formula & space group & system & theory & remark & result \\
\hline
Ba3Au gate on a-HfO2 & - & - & r²SCAN & a learned potential made the glass; this method failed a lab check: effective work function on HfO₂ & effective work function 3.254 eV \\
Ca2Pt4Zn3Ga & No. 115 & - & r²SCAN & - & 4p-projected electron count per Ga site in the occupied bands 2.5; band center ε_4p − E_F of occupied Ga states -3.71 eV \\
Al2CO & No. 122 & (213) slab & r²SCAN & may be polar & E_surf 2.36 J m⁻² \\
ordered W0.5Mo0.5S2 & No. 35 & 2D form, 4 monolayers & rVV10 & - & cleavage energy 0.46 J m⁻² \\
W2MoAl & No. 40 & - & r²SCAN & - & d_NN(W–Mo) 2.47 Å; closest W–W contact distance 2.49 Å; d_NN(Mo–Al) 2.76 Å \\
ordered Mg0.75Zn0.25Te & No. 25 & - & r²SCAN+rVV10 & - & hydrogenic donor ionization energy E_D 45.3 meV; effective donor Bohr radius a_D 20.0 Å; total (electronic + ionic) dielectric constant ε_0 for screening of a point charge 8.0 \\
ordered CeBr2.5Cl0.5 & No. 6 & - & r²SCAN+U & - & magnetization M 0.25 μ_B/atom \\
HfNb2WC3 & No. 160 & pressure: 1.5 GPa & PBEsol+DMFT & - & max. long-lived d moment (PM state) 0.095 μ_B; max. d-shell μ_inst 1.684 μ_B; mass enhancement m*/m 1.041 \\
Ba5Sb3F & No. 140 & - & r²SCAN+rVV10 & - & average Bader charge of Ba 1.31 e; average Bader charge of Sb -1.88 e; average Bader charge of F -0.88 e \\
L12 Ni3Ge & Pm-3m & - & r²SCAN & - & interband contribution to ε_2 at 0.5 eV 24; interband contribution to ε_2 at 0.75 eV 40; interband contribution to ε_2 at 1 eV 67; interband contribution to ε_2 at 1.25 eV 84; interband contribution to ε_2 at 1.5 eV 57; interband contribution to ε_2 at 2 eV 27 \\
BaAgAu2Sn & No. 119 & - & r²SCAN & - & Drude plasma frequency 4.50 eV; root-mean-square Fermi velocity 6.84 ×10⁵ m/s; electrical resistivity times electron MFP 18.0 ×10⁻¹⁶ Ω m²; minimum plasma energy ħω_p 3.27 eV; maximum plasma energy ħω_p 5.00 eV; resistivity × MFP along the best axis 14.8 ×10⁻¹⁶ Ω m² \\
Na4CoO4 & No. 2 & (10-1) slab, Na termination above NaO, from the bulk band edges & HSE & - & VBM depth below vacuum 4.59 eV \\
BaGa2O(BO3)2 & No. 155 & - & r²SCAN & - & electron DOS effective mass 0.57 m_0; conduction band effective density of states N_c at 300 K 1.1e+19 per cm³; energy separation between the two lowest conduction bands 1.93 eV; hole eff. mass 21 m_0; m*_DOS,h 25 m_0; effective valence band density of states (300 K) 3.2e+21 per cm³ \\
Zr4FeSi & No. 124 & - & r²SCAN & - & average Bader charge of Zr 0.79 e; average Bader charge of Fe -1.49 e; average Bader charge of Si -1.66 e \\
AgHg2InS4 & Cm & - & r²SCAN + SOC & The undoped crystal's own electrons and holes change the coefficient by 10 μV/K or more up to 10¹⁹ per cm³ at 300 K, up to 10²⁰ at 600 K and up to 10²⁰ at 900 K, and the second set's often at heavier doping and lower temperature too. Those values, of which some even have their sign reversed, hang on the gap, and on giving electrons and holes the same relaxation time. r2SCAN usually makes a gap too narrow. HSE06 gives these bands a gap of 0.68 eV & intrinsic Seebeck coefficient along the direction of highest electrical conductivity at 300 K -32 uV/K; intrinsic Seebeck coefficient along the direction of highest electrical conductivity at 600 K -6 uV/K; intrinsic Seebeck coefficient along the direction of highest electrical conductivity at 900 K 1 uV/K; intrinsic S at T = 300 K along the principal axis with the second-largest σ -168 uV/K; intrinsic S at T = 600 K along the principal axis with the second-largest σ -144 uV/K; intrinsic S at T = 900 K along the principal axis with the second-largest σ -137 uV/K \\
ordered Ba0.5Sr0.25Ca0.25O & No. 10 & - & HSE & - & calculated band gap E_g 3.62 eV \\